La3Zn4Sn2 [C2/m] by DFT (r2SCAN) => L* (CIELAB colour) 76, CIE 1976 a* coordinate 0.00, b* 6, CIELAB chroma 6
TiO(SO4) [Pnma] by DFT (r2SCAN) => EFG tensor eigenvalue V_zz for Ti 3.51 ×10²¹ V/m², EFG asymmetry parameter η at the Ti site 0.50, magnitude of the Ti quadrupole coupling constant 21.0 MHz, maximum titanium nuclear quadrupole resonance (NQR) frequency 4.38 MHz, EFG tensor eigenvalue V_zz for S 0.97 ×10²¹ V/m², EFG asymmetry parameter η at the S site 0.86
PtSbSe [P3m1, No. 156] by DFT (r2SCAN) => Pt 5d PDOS at E_F (states/eV/Pt atom) 0.21, Sb 5s PDOS at E_F (states/eV/Sb atom) 0.064, Sb 5p PDOS at E_F (states/eV/Sb atom) 0.40, Se 4p PDOS at E_F (states/eV/Se atom) 0.46
BiRbS2 [R-3m, No. 166] by r²SCAN+rVV10 => Bader partial charge averaged over Rb sites 0.80 e, Bader partial charge averaged over Bi sites 1.38 e, Bader partial charge averaged over S sites -1.09 e
Co9Ir15Ru10Cu2 [P31m, No. 157], closely spaced impurity pair by r²SCAN+rVV10 (remark: doubtful: it includes the strain energy of another functional's geometry) => pair interaction energy E_int (negative values indicate attraction) -0.015 eV
α-quartz silicon(IV) oxide [P3_221, No. 154], hafnium atom occupying a silicon lattice site neighboring a sulfur atom occupying an oxygen lattice site by DFT (r2SCAN) => binding energy of the complex for (Hf_{Si}–S_{O})⁺¹ formed from Hf_{Si}⁰ + S_{O}⁺¹ (energy cost of separating the pair) 0.67 eV, binding energy of the complex for (Hf_{Si}–S_{O})⁰ formed from Hf_{Si}⁰ + S_{O}⁰ (energy cost of separating the pair) 0.14 eV
Ca3Cd3CoO8 [R-3m] by r²SCAN+U => VB1–VB2 splitting in the spin channel of the VBM 0.00 eV
Ga2RhNi5 [Pbam, No. 55] by DFT (r2SCAN) => EFG tensor eigenvalue V_zz for Rh -6.59 ×10²¹ V/m², EFG asymmetry parameter η at the Rh site 0.33, EFG tensor eigenvalue V_zz for Ga 1.78 ×10²¹ V/m², EFG asymmetry parameter η at the Ga site 0.44, magnitude of the Ga quadrupole coupling constant 7.37 MHz, maximum gallium nuclear quadrupole resonance (NQR) frequency 3.80 MHz
Zr4O [Cmce, No. 64] by DFT (r2SCAN) => Bader partial charge averaged over Zr sites 0.37 e, Bader partial charge averaged over O sites -1.49 e
CuPd(110) on Ga2O3(010) (β-gallia structure) by r²SCAN+rVV10 (remark: this method failed a lab check: a work of adhesion's change between two substrates) => work of separation W_sep 1.93 J/m^2, effective work of adhesion min(W_sep, 2γ_metal) 1.93 J/m^2, contact angle (CA) 91 °
MnAl6Si2 [P-62m], (10-10) surface, 5.9 Å film by hybrid DFT (HSE06) (remark: doubtful: it includes the strain energy of another functional's geometry) => surface energy γ 0.81 J/m^2
Co2CaP2 [I4/mmm, No. 139], (103) slab by DFT (r2SCAN) => work function φ 3.68 eV